Q: What does DFT (r2SCAN) give for iridium-193 Mössbauer spectra of ZrIr3Si2 (space group C2/m)?
A: The mean isomer shift δ with respect to metallic iridium is -0.01 mm/s.

Task: estimate the DFT (r2SCAN) result for ZrCu4Ge2 (space group P4_2/mnm).
Answer: PDOS(EF) of zirconium 4d orbitals per eV per atom of Zr 1.08, PDOS(EF) of copper 3d orbitals per eV per atom of Cu 0.11, PDOS(EF) of germanium 4s orbitals per eV per atom of Ge 0.032 and PDOS(EF) of germanium 4p orbitals per eV per atom of Ge 0.25